Simulation summary

Calculations on calcium platinum germanide (Ca2PtGe) (Amm2) with r2SCAN yield an orbital-resolved DOS at EF for Ca 3d (eV⁻¹ per Ca atom) of 0.36, an orbital-resolved DOS at EF for Pt 5d (eV⁻¹ per Pt atom) of 0.31, an orbital-resolved DOS at EF for Ge 4s (eV⁻¹ per Ge atom) of 0.008 and an orbital-resolved DOS at EF for Ge 4p (eV⁻¹ per Ge atom) of 0.74.